WNi6Cu5 (Cmmm) by EAM (force field) (remark: doubtful: it relaxed to a cell whose proportions differ from the given one's by over 8%) => conventional cell volume (24 atoms) 276.8 Å³
Sr₆Mg₃ZnCu₂ (Cmmm) by HSE06 hybrid DFT => conventional cell volume 785.6 Å³, number of formula units Z 2
Sc2C (R-3m) by DFT (PBEsol) => conventional cell volume (hexagonal axes, Z = 3) 155.3 Å³, volume per atom 17.25 Å³
Si5Ge3 (P-43m) by PET-OMat-S (machine-learned potential) => conventional cell volume (8 atoms) 172.2 Å³, volume per atom 21.53 Å³
ScNbCo2 (Fm-3m) by r2SCAN meta-GGA => conventional cell volume 239.2 Å³, number of atoms in the cell 16, volume per atom 14.95 Å³
WGaSi (Pbcm) by r2SCAN meta-GGA => conventional cell volume (Z = 24) 1135 Å³, volume per atom 15.77 Å³
BaY (P6̄m2) by DFT-LDA => conventional cell volume 74.69 Å³, number of atoms in the cell 2
Zn₂V₂O₇ (zinc pyrovanadate) (P1̄) by r2SCAN meta-GGA => conventional cell volume 140.9 Å³, number of atoms in the cell 11
SrCuBi (P63/mmc) by r2SCAN meta-GGA => conventional cell volume (Z = 2) 166.1 Å³
Be₄HgS₅ (R3m) by r2SCAN meta-GGA => conventional cell volume (hexagonal axes) 490.1 Å³, number of atoms in the cell 30
Na₂PdNiH₆ (P3̄m1) by OFR2 => conventional cell volume (Z = 1) 102.8 Å³
Sc₂PBi (P6₃/mmc) by r2SCAN meta-GGA => conventional cell volume 181.1 Å³, number of formula units Z 2